Computed values

Q: What does r2SCAN+rVV10 with HSE06 band edges give for tetragonal MgF2(110) on a monoclinic SrGeO3(10-1) substrate?
A: The valence-band offset (film minus the substrate) is -2.65 eV and the conduction-band offset (film minus the substrate) is 1.71 eV.

Q: What does r2SCAN+rVV10 with HSE06 band edges give for P42/mnm MgF2(100) on Fm-3m ZrO2(111)?
A: The valence-band offset (film minus the substrate) is -3.20 eV and the conduction-band offset (film minus the substrate) is 1.43 eV.

Q: What does r2SCAN+rVV10 with HSE06 band edges give for P21/m HfS3(001) on Pnma YF3(010)?
A: The valence-band offset (film minus the substrate) is 3.89 eV and the conduction-band offset (film minus the substrate) is -4.48 eV.

Q: What does r2SCAN+rVV10 with HSE06 band edges give for orthorhombic CaTiO3(010) on an orthorhombic Gd3NbO7(010) substrate (remark: 4f levels left out)?
A: The valence-band offset (film minus the substrate) is -0.510 eV and the conduction-band offset (film minus the substrate) is -0.843 eV.

Q: What does HSE06 give for tetragonal ZnSiAs2(110) on a tetragonal InGaP2(112) [zincblende (110)] substrate, fit 3 (remark: not checked against measurements)?
A: The valence-band offset (film minus the substrate) is 0.24 eV and the conduction-band offset (film minus the substrate) is 0.14 eV.

Q: What does r2SCAN+rVV10 with HSE06 band edges give for P213 ZrOS(100) on Cmce LaOS(201)?
A: The valence-band offset (film minus the substrate) is -1.64 eV and the conduction-band offset (film minus the substrate) is -0.67 eV.

Q: What does r2SCAN+rVV10 with HSE06 band edges give for C2/c LaNbO4(010) on P63mc ZnO(11-20)?
A: The valence-band offset (film minus the substrate) is -0.718 eV and the conduction-band offset (film minus the substrate) is 2.02 eV.

Task: estimate the r2SCAN+rVV10 with HSE06 band edges result for P3121 Te(10-10) on P4/nmm PrOI(001) (remark: 4f levels left out).
Answer: valence-band offset (film minus the substrate) 2.26 eV and conduction-band offset (film minus the substrate) -1.65 eV

Task: estimate the r2SCAN+rVV10 with HSE06 band edges result for rhombohedral RbHoO2(10-14) on a cubic Si(111) substrate (remark: 4f levels left out).
Answer: valence-band offset (film minus the substrate) -3.86 eV and conduction-band offset (film minus the substrate) 0.0885 eV

Q: What does r2SCAN+rVV10 with HSE06 band edges give for orthorhombic Zn2SnO4(101) [spinel (111)] on a rhombohedral Ca2Pt3O8(0001) substrate?
A: The valence-band offset (film minus the substrate) is -1.00 eV and the conduction-band offset (film minus the substrate) is -1.14 eV.

Q: What does r2SCAN+rVV10 with HSE06 band edges give for F-43m AlP(110) on Pnnm RuAs2(010)?
A: The valence-band offset (film minus the substrate) is -0.257 eV and the conduction-band offset (film minus the substrate) is 1.01 eV.

Task: estimate the r2SCAN+rVV10 with HSE06 band edges result for I-42d ZnSiAs2(101) on Ima2 Sr2In2O5(100).
Answer: valence-band offset (film minus the substrate) 0.46 eV and conduction-band offset (film minus the substrate) -0.14 eV

Task: estimate the r2SCAN+rVV10 with HSE06 band edges result for rhombohedral YI3(0001) on a cubic GaP(111)B substrate.
Answer: valence-band offset (film minus the substrate) -2.39 eV and conduction-band offset (film minus the substrate) -1.22 eV

Task: estimate the r2SCAN+rVV10 with HSE06 band edges result for cubic BP(110) on a cubic GaN(110) substrate.
Answer: valence-band offset (film minus the substrate) 2.02 eV and conduction-band offset (film minus the substrate) 0.965 eV

Task: estimate the r2SCAN+rVV10 with HSE06 band edges result for P-62m SrAs(10-10) on P3121 Te(10-10).
Answer: valence-band offset (film minus the substrate) -0.462 eV and conduction-band offset (film minus the substrate) -0.302 eV

Q: What does r2SCAN+rVV10 with HSE06 band edges give for tetragonal CuGaTe2(103) on a tetragonal AgInS2(103) substrate (remark: not checked against measurements)?
A: The valence-band offset (film minus the substrate) is 1.03 eV and the conduction-band offset (film minus the substrate) is 0.78 eV.

Task: estimate the r2SCAN+rVV10 with HSE06 band edges result for P63mc BeO(10-10) on P-3m1 CaMg2N2(10-11).
Answer: valence-band offset (film minus the substrate) -3.94 eV and conduction-band offset (film minus the substrate) 2.35 eV

Q: What does r2SCAN+rVV10 with HSE06 band edges give for rhombohedral ZnGeO3(0001) on a hexagonal MoS2(0001) substrate?
A: The valence-band offset (film minus the substrate) is -1.16 eV and the conduction-band offset (film minus the substrate) is 1.86 eV.

Task: estimate the r2SCAN+rVV10 with HSE06 band edges result for B1 MgO(100) on a t-HfO2(001) substrate.
Answer: valence-band offset (film minus the substrate) 2.25 eV and conduction-band offset (film minus the substrate) 2.63 eV

Q: What does r2SCAN+rVV10 with HSE06 band edges give for monoclinic Al2O3(100) on a rhombohedral BaTiO3(11-20) substrate?
A: The valence-band offset (film minus the substrate) is 0.569 eV and the conduction-band offset (film minus the substrate) is 3.54 eV.

Task: estimate the r2SCAN+rVV10 with dielectric-dependent hybrid r2SCAN band edges result for tetragonal AlInP2(100) [zincblende (110)] on a tetragonal InGaP2(100) [zincblende (110)] substrate (remark: not checked against measurements).
Answer: valence-band offset (film minus the substrate) -0.31 eV and conduction-band offset (film minus the substrate) 0.17 eV

Task: estimate the r2SCAN+rVV10 with HSE06 band edges result for orthorhombic Ca2SiO4(010) on a rhombohedral RbLuSe2(10-14) substrate.
Answer: valence-band offset (film minus the substrate) -2.39 eV and conduction-band offset (film minus the substrate) 0.888 eV

Task: estimate the r2SCAN+rVV10 with HSE06 band edges result for t-HfO2(001) on a cubic SrZrO3(100) substrate, fit 2.
Answer: valence-band offset (film minus the substrate) -1.09 eV and conduction-band offset (film minus the substrate) 0.369 eV

Q: What does r2SCAN+rVV10 with HSE06 band edges give for TiO2(100) [P42/mnm] on a trigonal BaSb2O6(11-20) substrate?
A: The valence-band offset (film minus the substrate) is 1.63 eV and the conduction-band offset (film minus the substrate) is 0.144 eV.